| Formula | Symmetry | Functional | Result |
|---|---|---|---|
| BaBrI | P-62m | DFT-PBEsol | unit cell volume 319.8 Å³; number of formula units Z 3; volume per atom 35.53 Å³ |
| La2PSe | R-3m | r2SCAN+rVV10 | unit cell volume (hexagonal axes, 12 atoms) 334.7 Å³ |
| Rh4NiAu | P4/mmm | MACE-MPA-0 (machine-learned potential) | unit cell volume (6 atoms) 86.04 Å³ |
| Al4P2AsSb | Cm | GFN1-xTB (tight binding) | unit cell volume 354.6 Å³; number of formula units Z 2; volume per atom 22.16 Å³ |
| VHf2NbO8 | I-4 | DFT-r2SCAN | unit cell volume (Z = 2) 257.4 Å³; volume per atom 10.73 Å³ |
| Y2TiSnO7 | Imma | r2SCANh | unit cell volume 534.2 Å³; number of atoms in the cell 44; volume per atom 12.14 Å³ |
| Tl2MnCl5 | Cm | r2SCAN+U+rVV10 | unit cell volume 453.8 Å³; number of atoms in the cell 16 |
| CaEu2WO6 | C2/m | DFT-r2SCAN | unit cell volume (Z = 2) 273.4 Å³; volume per atom 13.67 Å³ |
| Rb7Li5Cd3Mn2Fe2S14 | Cm | r2SCAN+rVV10 | unit cell volume 1540 Å³; number of formula units Z 2 |
| iron(III) fluoride | Pm-3m | PET-OMat-S (machine-learned potential) | unit cell volume 59.54 Å³; number of formula units Z 1; volume per atom 14.88 Å³ |
| InGaSbAs | R3m | DFT (LDA) | unit cell volume (hexagonal axes, 12 atoms) 335.2 Å³; volume per atom 27.93 Å³ |
| Fe5Ga2Si | I4/mmm | DFT-r2SCAN | unit cell volume 195.7 Å³; number of atoms in the cell 16 |
| KBa3SnSb | R3m | r2SCAN+rVV10 | unit cell volume (hexagonal axes) 858.8 Å³; number of formula units Z 3 |
| rhombohedral Sb2Te3 | R-3m | HSEsol | unit cell volume (hexagonal axes, 15 atoms) 476.2 Å³; volume per atom 31.75 Å³ |
| Zr2Mo3Co | R-3m | DFT-r2SCAN | unit cell volume (hexagonal axes, Z = 3) 310.0 Å³ |
| PuSb | Fm-3m | DFT-r2SCAN | unit cell volume (Z = 4) 253.1 Å³; volume per atom 31.64 Å³ |
| Hf4NbN4 | I4/m | rev-vdW-DF2 | unit cell volume 225.3 Å³; number of formula units Z 2 |
| KBa3Hf2Nb2O12 | P-4m2 | DFT-r2SCAN | unit cell volume 279.0 Å³; number of formula units Z 1 |
| HfSnO4 | R-3m | DFT-PBE | unit cell volume (hexagonal axes) 406.9 Å³; number of atoms in the cell 36 |
| scheelite-type barium tungstate | - | DFT-PBE | unit cell volume (24 atoms) 416.4 Å³; volume per atom 17.35 Å³ |
| lanthanum nitride | Fm-3m | PET-OMat-S+D3(BJ) (machine-learned potential) | unit cell volume 145.9 Å³; number of formula units Z 4 |
| Zr3TaO3NS4 | P21 | DFT-r2SCAN | unit cell volume (24 atoms) 367.0 Å³; volume per atom 15.29 Å³ |
| MnPt4Zn3 | Pmmm | DFT-HSE06 | unit cell volume (Z = 1) 116.2 Å³; volume per atom 14.53 Å³ |
| Cs2MnAs2 | Ibam | DFT-r2SCAN | unit cell volume 733.6 Å³; number of atoms in the cell 20 |